Simulation summary

AlSe4Cl4 (space group Pca21)
functional: DFT-HSE06
net moment: 0.00 μB/atom

chalcopyrite AgFeSe2 (space group I-42d)
functional: HSE06+D3
remark: in its own antiferromagnetic order
net moment: 0.00 μB/atom

Zr2Be2C3 (space group R-3m)
functional: DFT-r2SCAN
net moment: 0.00 μB/atom

TlNiSO4 (space group P21/m)
functional: r2SCAN+U
net moment: 0.00 μB/atom

MoCoP (space group Pnma)
functional: DFT-r2SCAN
remark: the magnetic order is undecided
net moment: 0.05 μB/atom

EuAg2SiSe4 (space group I222)
functional: r2SCAN+rVV10
net moment: 0.00 μB/atom

YFe2GeSi (space group I4mm), -0.75% biaxial strain in the (001) plane
functional: DFT-r2SCAN
remark: doubtful: it relaxed to a cell whose proportions differ from the given one's by over 8%
net moment: 1.02 μB/atom

MgNiF4 (space group I41md)
functional: r2SCAN+U
net moment: 0.00 μB/atom

MgRu2O8 (space group P1)
functional: r2SCAN+rVV10
remark: the magnetic order is undecided
net moment: 0.18 μB/atom

TiCrIr2 (space group I4/mmm)
functional: DFT-r2SCAN
net moment: 0.00 μB/atom

Sr4MnF10 (space group I4/m)
functional: r2SCAN+U
net moment: 0.33 μB/atom

Cs3Y2ZrTe6 (space group C2/m)
functional: r2SCAN+rVV10
net moment: 0.00 μB/atom